Computed values

Formula & Symmetry & Case & Method & Remark & Result \\
\hline
In2Ba2O5 & Pmm2, #25 & - & r²SCAN & - & electron mass parallel to the b-axis 0.25 m_e; electron effective mass along the a axis 0.25 m_e; electron effective mass along [001] 0.30 m_e \\
GaAlSb2S6 & R3m & - & MS1 & - & calculated min. direct gap 1.100 eV \\
GaInSb2 & R3m, #160 & - & HSE & - & volume per atom 32.0 Å3/atom \\
SnMn2K3Br9 & P-3m1, #164 & - & r2SCAN+U+rVV10 & - & volume per atom 32.5 Å3/atom \\
Cd2GaZr & I4/mmm, #139 & - & vdW-DF2 & - & DOS near EF (about ±0.2 eV) 0.878 states/eV per atom; mean Fermi speed 3.912 10⁵ m/s \\
double perovskite OsBa2LiO6 & - & (111) face, outermost layer BaO3, subsurface Os & r²SCAN & - & workfunction 3.61 eV \\
γ′-AlPt3 & - & under biaxial strain of -3.6% in the (001) plane & PET-OMAD-S (machine-learned potential) & - & lowest zone-center optical phonon frequency (negative if imaginary) 101.0 cm-1 \\
Al4GaP5 & Imm2, #44 & point defect Mg_Ga, growth conditions giving the lowest defect formation energy & r2SCAN with HSE06 band edges & further charges may be stable & formation energy with the Fermi level at midgap 0.68 eV \\
tetragonal Sn (110)/cubic FeSi (110) stack & - & - & r2SCAN+rVV10 & - & d_min (film–substrate) 2.55 Å; interface dipole potential -0.684 eV \\
YCr4Cm3O12 & Pm, #6 & - & r2SCAN+U shifted to the HSE06 gap & - & long-wavelength refractive index 2.19; optical permittivity ε_opt 4.80; refractive index at 589 nm 2.24; optical birefringence (λ → ∞) 0.024; birefringence (λ = 589 nm) 0.026; Vd 34 \\
Hg4MgSTe4 & I-4m2, #119 & under biaxial strain of +1.5% in the (001) plane & r2SCAN+D4 & - & strain energy per atom 1.668 meV per atom; average of the two in-plane principal stresses (tension taken as positive) 0.539 GPa \\
PdInGa2 & Cmcm & - & r²SCAN & - & volume per atom 18.1 Å3/atom \\
Hf10VSnSb4 & I422 & - & r²SCAN & - & DOS at EF with SOC 0.65 per eV per atom \\
AgSbF6 & Ia-3, #206 & valence-band holes & r2SCAN+SOC & The holes are so heavy that they may hop rather than move in bands, which the calculation assumes & S at carrier concentration 1e+18 cm⁻³ and T = 300 K 780 uV/K; S at carrier concentration 1e+19 cm⁻³ and T = 300 K 582 uV/K; S at carrier concentration 1e+20 cm⁻³ and T = 300 K 384 uV/K; S at carrier concentration 1e+21 cm⁻³ and T = 300 K 191 uV/K \\
Ir2RhCr & Ama2, #40 & - & r²SCAN & - & resistivity × MFP, worst axis 15.8 ×10⁻¹⁶ Ω m² \\
Pt3IrB2 & C2/m, #12 & - & r²SCAN & - & volume per atom 12.9 Å3/atom \\
SnPt6Ni & P4/mmm, #123 & - & r²SCAN & - & 3d orbital population per Ni atom (occupied states) 8.5; mean energy of the filled nickel 3d states measured from the Fermi level -2.66 eV; 5d orbital population per Pt atom (occupied states) 9.0; mean energy of the filled platinum 5d states measured from the Fermi level -3.43 eV; 5s orbital population per Sn atom (occupied states) 1.4; mean energy of the filled tin 5s states measured from the Fermi level -8.21 eV \\
KRbHF & R3m, #160 & - & r2SCAN+SOC & - & valence-band spin splitting 15 meV; energy separation of the spin-split conduction bands 0.00 meV \\
Ca4H6BrCl & C2/m, #12 & uniaxial ε_[010] = +3%, ε⊥ = 0 & GGA-PBEsol & doubtful & me* 0.58 m_e \\
chalcopyrite AlAgTe2 & - & point defect v_Al & r2SCAN+rVV10 with HSE06 band edges & - & transition level ε(-1/0) measured from the VBM 0.41 eV; transition level ε(-1/0) measured down from the CBM 1.71 eV; transition level ε(-2/-1) measured from the VBM 0.88 eV; transition level ε(-2/-1) measured down from the CBM 1.24 eV; transition level ε(-3/-2) measured from the VBM 1.33 eV; transition level ε(-3/-2) measured down from the CBM 0.79 eV \\
BaTixSn1−xO3 (x = 0.619) & Pm-3m, #221 & substitutionally disordered alloy & r²SCAN & - & heat of mixing -4.1 meV per atom; solid-solution interaction parameter W -0.087 eV per shared site; density 6.46 g/cm³; excess volume over the linear Vegard interpolation between end members 0.9 % \\
SnS & Cmc21, #36 & - & r2SCAN+rVV10 and r2SCAN & - & largest longitudinal piezoelectric stress constant 1.94 C/m²; maximum longitudinal piezoelectric coefficient d33* 88.2 pC/N; largest shear piezoelectric modulus d 92.3 pC/N; absolute value of the hydrostatic piezoelectric charge coefficient 39.8 pC/N; largest longitudinal open-circuit electric field per unit uniaxial stress 185 mV m/N; highest thickness coupling coefficient k_t² 25.7 % \\
Ni8N & Fm-3m, #225 & - & r²SCAN & - & L* (CIELAB colour) 82; b* value 2; C*ab 2 \\
ScYLi2Se4 & P2/m, #10 & - & GGA-PBEsol & - & reciprocal of the direction-averaged inverse hole effective mass 0.537 m_e; Hill-averaged shear modulus GH 30.48 GPa; aggregate Young's modulus Y (VRH) 75.40 GPa; Poisson's ratio (Voigt–Reuss–Hill average) 0.237; polycrystalline longitudinal elastic wave velocity vl 4.398 km/s; polycrystalline transverse sound velocity 2.583 km/s \\